Computed values

With HISS+SOC, we obtain for SrLiSb (P-6m2) a unit cell volume (3 atoms) of 86.07 Å³ and a volume per atom of 28.69 Å³.
With r²SCAN+rVV10, we obtain for Y2PtTe2 (Pnma) a unit cell volume (20 atoms) of 547.2 Å³.
With LDA, we obtain for Sr2ScNbO6 (Amm2) a unit cell volume (Z = 2) of 257.7 Å³.
With PET-MAD-S 1.6 (machine-learned potential), we obtain for CdHgZn2Se4 (Pm) a unit cell volume of 206.2 Å³, a number of formula units Z of 1 and a volume per atom of 25.77 Å³.